We ran r2SCAN+rVV10 shifted to the HSE06 gap on CsRbTl2Br8 in I-4 and found that its RI (long-wavelength limit) is 1.87, its electronic contribution to the dielectric constant is 3.48, its refractive index at 589 nm is 1.96, its Δn(λ → ∞) is 0.022, its birefringence Δn at 589 nm is 0.028 and its Abbe's number is 11.

When AgZr4InC2 in No. 187 is calculated with HSE06, the computed band-gap energy is 0.00 eV.